Simulation summary

Crystal & Space group & Case & Functional & γ [mJ/(mol K²)] & experimental value \\
\hline
LaMnNP & P4/nmm & -1.5% biaxial strain in the (001) plane & PBEsol+DMFT & 27.888 & - \\
ScNiAl5 & P4/mmm & - & PBEsol+DMFT & 5.803 & - \\
(1 0 0) tetragonal Ni3 Rh1 surface & I4/mmm & 5.3 Å slab & PBEsol+DMFT & 71.48 & - \\
cubic Hf1 Ru1 Sb1 & F$\bar{4}$3m & - & PBEsol+DMFT & 8.508 & - \\
trigonal S4 Se2 Ti1 V2 & P$\bar{3}$m1 & - & PBEsol+DMFT & 33.759 & - \\
tetragonal S1 Ti1 Y1 & P4/nmm & - & PBEsol+DMFT & 13.287 & - \\
hexagonal Co5 Mo1 & P$\bar{6}$2m & - & PBEsol+DMFT & 42.312 & - \\
orthorhombic Co3 Ni3 Pd2 & Pmmm & - & PBEsol+DMFT & 304.80 & - \\
(11$\bar{2}$0) trigonal C1 Cr1 Ga1 Ta1 surface & P$\bar{3}$m1 & 4.5 Å slab & PBEsol+DMFT & 15.676 & - \\
Cr3NiP4 & Cm & - & PBEsol+DMFT & 29.136 & - \\
Mg2Ni4AsP3 & Amm2 & - & PBEsol+DMFT & 11.23 & - \\
orthorhombic Al2 Co5 Ir1 & Amm2 & - & PBEsol+DMFT & 77.488 & - \\
NbVSe5 & C2 & - & PBEsol+DMFT & 9.688 & - \\
Mo2CrTaN4 & P-3m1 & - & PBEsol+DMFT & 18.352 & - \\
L12 CrCo$_3$ & - & - & PBEsol+DMFT & 24.172 & - \\
monoclinic Cr1 O6 Pd2 & C2/m & two-dimensional (2D) nanosheet, 2-layer & PBEsol+DMFT & 70.560 & - \\
MgRh2Ga & Fm-3m & - & PBEsol+DMFT & 3.012 & - \\
Ti3PbO & Pm-3m & on the lattice of Ti3SnO & PBEsol+DMFT & 39.390 & - \\
211 MAX phase Nb$_2$AlC & - & +2.4% [11$\bar{2}$0] uniaxial strain & PBEsol+DMFT & 4.556 & unstrained Nb2AlC (MAX phase, P63/mmc): Sommerfeld coefficient = 6 mJ/(mol K²) (low-temperature heat capacity) \\
tetragonal Co2 Ge1 Ni2 Si1 & P4mm & cell parameters taken from Pt$_2$Ni$_2$GeSi & PBEsol+DMFT & 39.006 & - \\
rhombohedral Al1 Ni1 & R$\bar{3}$m & - & PBEsol+DMFT & 2.026 & - \\
trigonal Hf1 Pt1 S6 V1 & P312 & - & PBEsol+DMFT & 56.430 & - \\
orthorhombic Co1 Ti1 W2 & Imm2 & - & PBEsol+DMFT & 20.880 & - \\
hexagonal As1 C2 V4 Zn1 & P$\bar{6}$m2 & +0.75% [11$\bar{2}$0] uniaxial strain & PBEsol+DMFT & 11.048 & - \\
tetragonal Co8 Ti1 V3 & P$\bar{4}$m2 & - & PBEsol+DMFT & 99.46 & - \\
orthorhombic Fe3 Ni1 & Pmmm & - & PBEsol+DMFT & 98.68 & - \\
MgCoSn & P4/nmm & - & PBEsol+DMFT & 8.109 & - \\
orthorhombic Ca2 Cr3 Ni3 P6 Sr1 & F222 & pressure: 9 GPa & PBEsol+DMFT & 25.17 & - \\
orthorhombic Co1 Si2 V2 & Immm & - & PBEsol+DMFT & 12.325 & - \\
tetragonal As2 La2 O2 Pd1 Zn1 & P$\bar{4}$m2 & - & PBEsol+DMFT & 10.104 & - \\
(10$\bar{1}$0) trigonal Hf2 N3 V1 surface & P$\bar{3}$m1 & 8.1 Å slab & PBEsol+DMFT & 8.328 & - \\
TiNb2As & I-4 & - & PBEsol+DMFT & 7.812 & - \\